A neutral Sn vacancy in kagome Fe3Sn2 (R-3m) (site 6c at 0 0 0.33, Sn-rich) was studied in r²SCAN, where its unrelaxed formation energy equals 2.23 eV and its change of net moment equals 1.1 μB. Ca$_{5}$Bi$_{3}$ (P6$_{3}$/mcm, hexagonal) was studied in r²SCAN+rVV10, where its volume equals 32 Å³ per atom. Within r²SCANh, olivine-type Ca$_{2}$SiSe$_{4}$ is found to have a volume of 28 Å³ per atom. Within r²SCAN, NaSr$_{2}$YF$_{8}$ (I$\bar{4}$m2, tetragonal) is found to have a mean Bader charge (Na) of 0.92 e, a mean Bader charge (Sr) of 1.72 e, a mean Bader charge (Y) of 2.41 e and a mean Bader charge (F) of -0.85 e.